DFT results

compound & space group & method & result \\
\hline
KInCu2O4 & Amm2 & PBEsol & volume of the unit cell (Z = 2) 206.0 Å³; volume per atom 12.87 Å³ \\
Li2V8O5N5 & P-6m2 & r²SCAN & volume of the unit cell (20 atoms) 167.0 Å³ \\
CoGa2O4 & Fd-3m & HSE06 & volume of the unit cell 581.8 Å³; number of atoms in the cell 56 \\
LuAg3Br6 & P21/c & r2SCAN+rVV10 & volume of the unit cell 525.2 Å³; number of atoms in the cell 20 \\